Computed values

Crystal	Space group	Case	Functional	Work of adhesion to Au(111) by r2SCAN+rVV10 [J/m²]	Wetting ratio with Au(111) by r2SCAN+rVV10	Energy of the interface with Au(111) by r2SCAN+rVV10 [J/m²]
MgCrO4	Cmcm	partner: Au(111), face: (0 1 0)	r2SCAN+rVV10	0.44	0.18	1.59